{"compound": "LiMg3S2Br3", "space_group": "P3m1", "method": "r2SCAN+rVV10, harmonic", "high-to-low edge ratio of the lowest-lying vibrational band gap at the r2SCAN level (1 if no gap opens)": 1.15, "zero-point vibrational energy (ZPVE) from the r2SCAN meta-GGA [meV per atom]": 36.7, "phonon entropy at 298 K calculated with r2SCAN [J/(mol K)]": 288.9, "CV(298 K) from r2SCAN harmonic phonons [J/(mol K)]": 204.3}